Within DD-r2SCANH with spin-orbit coupling, Al4InSb5 (space group No. 82) is found to have a minimum direct energy gap less the fundamental gap with the dielectric-dependent hybrid DD-r²SCANH of 0.27 eV. Within DD-r2SCANH with spin-orbit coupling, AlSe (space group P63/mmc) is found to have a minimum direct energy gap less the fundamental gap with the dielectric-dependent hybrid DD-r²SCANH of 1.28 eV.